DFT results

[DFT-r2SCAN] orthorhombic TiRhGe (Pnma, no. 62): plasma frequency = 2.86 eV, rms Fermi velocity = 2.49 ×10⁵ m/s, resistivity times mean free path = 15.5 ×10⁻¹⁶ Ω m², lowest plasma frequency = 2.37 eV, highest plasma frequency = 3.22 eV, resistivity times mean free path along best axis = 12.6 ×10⁻¹⁶ Ω m²
[r2SCAN+U] monoclinic NaIn2MoF8 (C2/m, no. 12): volume = 15.7 Å³ per atom
[DFT-r2SCAN] orthorhombic La6Pt2Sn (Immm, no. 71): resistivity times mean free path along worst axis = 36.0 ×10⁻¹⁶ Ω m²
[r2SCAN+rVV10] NpHTeI (R3m): states at the Fermi level = 0.43 per eV per atom
[rVV10] HfZrSnSe6 (P312), -1% biaxial strain in the (0001) plane: energy relative to the unstrained cell = 1.879 meV/atom, mean in-plane stress, positive in tension = -1.150 GPa
[DFT-r2SCAN] tetragonal RaZnAm2S5 (I4/mcm, no. 140): mean Bader charge (Ra) = 1.55 e, mean Bader charge (Zn) = 0.93 e, mean Bader charge (Am) = 1.75 e, mean Bader charge (S) = -1.19 e
[DFT-r2SCAN] tetragonal CoRh4Ga5 (P4/mmm, no. 123): colour CIELAB (L*) = 73, colour CIELAB (a*) = 2, colour CIELAB (b*) = 0.00, colour CIELAB (C*) = 2
[DFT-HSE06] SrAu2S2 (I41/amd), interstitial H: transition level above valence band (+1/-1) = 1.62 eV, transition level below conduction band (+1/-1) = 0.80 eV
[r2SCAN+SOC] orthorhombic BaYCuTe3 (Cmcm, no. 63), mobile holes (h⁺) (remark: The undoped crystal's own electrons and holes change the coefficient by 10 μV/K or more up to 10¹⁸ per cm³ at 600 K and up to 10¹⁹ at 900 K, and the second set's often at heavier doping and lower temperature too. Those values hang on the gap, and on giving electrons and holes the same relaxation time. r2SCAN usually makes a gap too narrow. HSE06 gives these bands a gap of 0.90 eV): highest power factor over relaxation time (with a coefficient of at least 100 microvolt per K, 300 K) = 3.4 ×10¹⁰ W/(m K² s)
[DFT-r2SCAN] orthorhombic Fe5Zn (Cmmm, no. 65): net moment = 2.18 μB per atom
[r2SCAN+rVV10] SrPt3Bi3 (P63/m): quadrupole coupling size (Bi) = 207 MHz, highest NQR line (Bi) = 34.6 MHz
[PBEsol+DMFT] tetragonal vanadium(II) oxide(001) surface (P4/nmm, no. 129), 17.9 Å slab: largest lasting moment of a d shell in the paramagnet = 1.021 μB, largest instantaneous moment of a d shell = 2.034 μB, mass enhancement of the quasiparticles = 1.890
[DFT-r2SCAN] monoclinic ordered CoSn0.5Ge0.5 (P21/c, no. 14): bulk over shear modulus = 2.23, longitudinal sound speed = 5.12 km/s, transverse sound speed = 2.71 km/s, mean sound speed = 3.03 km/s, Debye temperature = 370 K, minimum lattice thermal conductivity = 0.98 W/(m K)
[r2SCAN shifted to the HSE06 gap+SOC] BaCa4Te5 (C2/m): refractive index at long wavelengths = 2.42, electronic permittivity = 5.86, refractive index at 589 nm = 2.62, birefringence at long wavelengths = 0.006, birefringence at 589 nm = 0.010, onset of direct absorption at 1 per μm = 2.85 eV
[DFT-r2SCAN] tetragonal HfAu4Zn3 (P4/mmm, no. 123): field gradient's asymmetry (Hf) = 0.00
[DFT-HSE06] GeAsSe (Pnna), P on Se's site: zero phonon line (hole capture at charge -1) = 1.17 eV, relaxation energy (hole capture at charge -1) = 0.19 eV, mean phonon energy (hole capture at charge -1) = 29 meV, lower bound on the Huang Rhys factor (hole capture at charge -1) = 6.7, classical barrier to nonradiative capture (hole capture at charge -1) = 1.26 eV, emission peak if radiative (hole capture at charge -1) = 0.98 eV